CdIn2SiAs4 (#121) was studied in Boltzmann equation in r²SCAN+rVV10, where its max-to-min anisotropy ratio of the phonon thermal conductivity at 300 K from r²SCAN BTE calculations equals 1.14, its lattice thermal conductivity along the least conductive direction at 300 K (BTE, r2SCAN) equals 7.85 W m⁻¹ K⁻¹, its r2SCAN+vdW average phonon linewidth-to-frequency ratio at 300 K equals 0.9 % and its direction-averaged lattice contribution to the thermal conductivity at 300 K from Boltzmann transport theory at the r2SCAN level equals 8.56 W m⁻¹ K⁻¹.
ZnGa2SiS6 (#30) was studied in r²SCAN+rVV10, where its ΔE_f equals -0.82 eV/atom.
Within r²SCAN+U+rVV10, RbCaMnCl6 (#5) is found to have a computed smallest direct band-gap energy E_g,dir of 0.85 eV.
Within DFT-r2SCAN, Nb5Ga2Ge (#140) is found to have an unscreened intraband plasma energy of 3.23 eV, a minimum Drude plasma frequency over polarization directions of 2.95 eV, a lowest-energy plasmon of 19.45 eV, a solar absorptance α_s (opaque) of 45 %, a T_lum (film thickness 10 nm) of 22 % and a bandwidth of hyperbolic dispersion of 0.00 eV.